Computed values

At the r2SCAN level, La2AgSeBr5 [Pm] shows a density of 5.64 g/cm³, an energy above competing phases of 57 meV/atom and a cohesive energy of 4.10 eV/atom. According to r2SCAN, Na4SrSeI4 [I-4] has a density of 3.82 g/cm³, an energy above competing phases of 33 meV/atom and a cohesive energy of 2.99 eV/atom. According to r2SCAN, RbAgCuF6 [C2/c] has a density of 4.46 g/cm³, an energy above competing phases of 5 meV/atom and a cohesive energy of 3.33 eV/atom. At the PBE level, CuBe2 [Fd-3m] shows a density of 5.02 g/cm³, an energy above competing phases of -33 meV/atom, a cohesive energy of 3.80 eV/atom and a states at Fermi level of 0.15 per eV per atom. At the r²SCAN+rVV10 level, BaPdF4 [Cmc21] shows a density of 5.55 g/cm³, an energy above competing phases of 6 meV/atom and a cohesive energy of 4.53 eV/atom. When BaPdF4 (KBrF4 type, I4/mcm) is measured, the density is 5.17 g/cm³ (pycnometry). According to r²SCAN+rVV10, YSCl [Pmmn] has a density of 3.27 g/cm³, an energy above competing phases of 13 meV/atom and a cohesive energy of 5.46 eV/atom. According to r2SCAN, BaAgPb [P-6m2] has a density of 7.84 g/cm³, an energy above competing phases of 22 meV/atom, a cohesive energy of 3.08 eV/atom and a states at Fermi level of 0.20 per eV per atom. At the r2SCAN level, La9Rh2Te8 [R-3m] shows a density of 6.71 g/cm³, an energy above competing phases of 2 meV/atom, a cohesive energy of 5.05 eV/atom and a states at Fermi level of 0.52 per eV per atom. According to r²SCAN+rVV10, Cs2ThBr6 [Fm-3m] has a density of 4.71 g/cm³, an energy above competing phases of -72 meV/atom and a cohesive energy of 3.93 eV/atom. At the vdW-DF3-opt2 level, Hg2NbF6 [C2/m] (no spin) shows a density of 6.57 g/cm³ and a states at Fermi level of 0.049 per eV per atom. According to r2SCAN, Zn2Mn3O8 [R-3m] has a density of 5.23 g/cm³ and a cohesive energy of 4.56 eV/atom. When Zn2Mn3O8 (ordered spinel) is measured, the density is 5.06 g/cm³ (X-ray density). At the vdW-DF3-opt2 level, CsSrI3 [Cmcm] shows a density of 4.36 g/cm³ and an energy above competing phases of 2 meV/atom. Experiment gives CsSrI3 (Cmcm) a density of 4.25 g/cm³ (single crystal, Eu-doped).